Calculated properties

- Ba8SrAu4ZrO16 (space group P1): r²SCAN magnetic moment per formula unit 0.00 μB
- CaHo2Te4 (space group R-3m): GGA-PBE (remark: 4f moments left out) net moment per formula unit 0.00 μB
- Ge3O3N2 (space group Pbam): r²SCAN magnetic moment 0.00 μB/formula unit
- KTlTcCl6 (space group P-31c): r²SCAN+rVV10 magnetic moment per formula unit 0.00 μB